{"compound": "SmCuZnAs2", "space_group": "P3m1", "method": "r2SCAN meta-GGA", "unit cell volume [Å³]": 100.1, "number of formula units Z": 1, "volume per atom [Å³]": 20.02}